First-principles data

AgCu2YP2 (P-3m1)
functional: r2SCAN meta-GGA
avg. Bader vol. (Y): 14.3 Å³
avg. Bader vol. (Cu): 12.9 Å³
avg. Bader vol. (Ag): 16.9 Å³
avg. Bader vol. (P): 20.7 Å³